First-principles data

Q: What does r2SCAN give for the P 2p XPS peak of In₄AsP₃ (P-43m) (reference: CoP, in space group 62)?
A: The binding energy with respect to the top of the valence band is 127.68 eV, the core-level shift (CLS) is -1.82 eV, the core-level binding energy shift due to initial-state effects is -2.09 eV and the screening correction to the initial-state core-level shift is 0.28 eV.

Task: estimate the HSE06 result for the S 2p3/2 core level of YCuS2 (Pnma).
Answer: binding energy with respect to the top of the valence band 160.52 eV